Computed values

[r2SCAN+rVV10] Pbcn Mo2C(101) on P42/mnm MgF2(100) (remark: this method failed a lab check: work of separation): work of separation = 0.810 J/m²
[r2SCAN+rVV10] NiSnSb2S6 [Pmn2_1]: net magnetic moment = 0.00 μB per atom
[r2SCAN] Bi2RhS4 [C2/m]: band centre from the Fermi level (filled shells, S 3p) = -4.10 eV
[r2SCAN+rVV10] Hg3ZrS2Cl6 [P2_1/c]: nearest neighbours (Hg–S) = 2.40 Å, nearest neighbours (Zr–Cl) = 2.47 Å
[PET-MAD-S 1.6 (machine-learned potential)] Hf5Mo [Cmmm]: bulk modulus = 102 GPa
[r2SCAN+rVV10] B1 cerium monotelluride: interband ε2 (3 eV) = 1.9, interband ε2 (5 eV) = 8.8
[r2SCAN] GaAlNP [P3m1], -2.25% [11-20] uniaxial strain, lateral dimensions fixed: lowest optical phonon at the zone centre (negative if imaginary) = 71.09 cm⁻¹
[r2SCAN] LaMg2Zn [Cmcm]: interband ε2 (3 eV) = 4.6, interband ε2 (5 eV) = 5.1
[HSE06 + spin-orbit coupling] Zr2Pd2InSb [I-42d], holes: highest power factor over relaxation time (with a coefficient of at least 100 microvolt per K, 300 K) = 13 ×10¹⁰ W/(m K² s)
[r2SCAN] VPt3Zn2 [P4/mmm], -0.8% biaxial strain parallel to (001): density of states within about 0.2 eV of the Fermi level = 0.489 states/eV per atom, energy relative to the unstrained cell = 1.681 meV/atom, mean in-plane stress, positive in tension = -2.517 GPa
[r2SCAN+U+rVV10 and HSE06] InSnVF6 [P1] (remark: signs depend on the cell's orientation): piezoelectric strain coefficient (d21) = -0.3 pC/N, piezoelectric strain coefficient (d22) = -4.4 pC/N, piezoelectric strain coefficient (d23) = 3.0 pC/N, piezoelectric strain coefficient (d24) = 5.0 pC/N, piezoelectric strain coefficient (d25) = 15.2 pC/N, piezoelectric strain coefficient (d26) = 13.2 pC/N
[r2SCAN+rVV10] WSTe on MoSi2N4: binding energy = 19.6 meV/Å², spacing = 3.62 Å, interface dipole = 0.115 eV
[r2SCAN+rVV10] C4H14MgN2O10P2 [P2_1]: field gradient Vzz (Mg) = 0.60 ×10²¹ V/m², field gradient's asymmetry (Mg) = 0.85, quadrupole coupling size (Mg) = 2.89 MHz, highest NQR line (Mg) = 0.783 MHz
[r2SCAN] Pd4Au3 [Immm]: reflectance (450 nm) = 54 %, reflectance (550 nm) = 60 %, reflectance (633 nm) = 64 %, reflectance (650 nm) = 65 %
[PBEsol] tetrataenite (NiFe), uniaxial strain ∥ [100]: +3%: lowest optical phonon at the zone centre (negative if imaginary) = 214.2 cm⁻¹
[r2SCAN] Li2Cu2IrO6 [C2/m]: mean field temperature = 538 K, magnon bandwidth = 266 meV, fastest magnon speed = 39 km/s, slowest magnon speed = 5.8 km/s
[HSE03] Cs3FeO4 [I4/mmm]: net magnetic moment = 0.62 μB per atom
[r2SCAN] MgNb3Ir4 [P4/mmm]: electrons per atom (filled shells, Nb 4d) = 4.1, band centre from the Fermi level (filled shells, Nb 4d) = -2.89 eV, electrons per atom (filled shells, Ir 5d) = 8.0, band centre from the Fermi level (filled shells, Ir 5d) = -3.11 eV
[HLE17] Rb2NaP [P6_3/mmc], -0.75% biaxial strain parallel to (0001): calculated band gap = 0.93 eV
[PBEsol] FeGe(OH)6 [P1]: spin moment of Fe = 3.39 μB
[r2SCAN+rVV10] glassy Ta0.88Zr0.12O2.44 (remark: a learned potential made the glass; this method failed its lab check; its conductivities tend to be low): Allen-Feldman thermal conductivity at 300 K = 0.696 W/(m K), thermal diffusivity at 300 K = 0.312 mm²/s
[r2SCAN+rVV10] interface between Ir (001) and Co2Si-structured Ni2Si (210) (remark: this method failed its lab check): work of separation = 5.07 J/m², work of adhesion (at most twice the metal's surface energy) = 5.07 J/m², contact angle = 65 degrees
[PBEsol] Au2SnBi2 [P-1]: lattice constant a = 4.307 Å, lattice constant b = 5.733 Å, lattice constant c = 10.53 Å
[r2SCAN+rVV10] V3Mo3Ge2 [R32]: work of adhesion to MgO(001) by r2SCAN+rVV10 = 1.33 J/m²
[r2SCAN] SrCuZnGa [R3m]: plasma frequency = 5.14 eV, rms Fermi velocity = 6.33 ×10⁵ m/s, resistivity times mean free path = 13.8 ×10⁻¹⁶ Ω m², lowest plasma frequency = 3.30 eV, highest plasma frequency = 5.85 eV, resistivity times mean free path along best axis = 11.1 ×10⁻¹⁶ Ω m²
[r2SCAN] K3Mg2US6 [C2/m]: mean Bader basin volume (K) = 20.6 Å³, mean Bader basin volume (Mg) = 6.0 Å³, mean Bader basin volume (U) = 18.3 Å³, mean Bader basin volume (S) = 32.3 Å³
[r2SCAN] Nb5Se4 [I4/m], Pt substituting for Nb (12-fold site), 10% Pt: density of states within about 0.4 eV of the Fermi level = 0.499 states/eV per atom
[r2SCAN] Y3Pt3InSn2 [Amm2]: unscreened plasma energy of free electrons = 3.66 eV, least unscreened plasma energy over polarisations = 2.41 eV, lowest plasmon = 13.95 eV, sunlight absorbed by an opaque piece = 49 %, daylight through a 10 nm film = 25 %, width of hyperbolic range = 0.25 eV
[r2SCAN+rVV10] Na(CH4ON2)Cl·H2O (100) surface [C2], outermost layer H, subsurface H and N, from the bulk band edges: surface electron affinity = 0.14 eV
[r2SCAN, against HSE06's band edges] 10H-SiC [P3m1], Mg on Si's site: defect's acceptor level, above the valence-band top = 0.94 eV, defect's deepest level, from the nearer band edge = 1.42 eV
[r2SCAN] SrMg4Au2 [P42/mnm]: states at Fermi level with spin-orbit coupling = 0.40 per eV per atom
[r2SCAN+rVV10] LiTlTmCl5 [C2/c]: mean electron effective mass = 1.30 electron masses